DFT results

strained cells' levels (r2SCAN, without spin-orbit coupling) run on Cd3Se2S (space group Cc) finished: valence-band deformation potential = 1.7 eV
strained cells' levels (r2SCAN, without spin-orbit coupling) run on CuPt-ordered Ga2AsP finished: valence-band deformation potential = 3.3 eV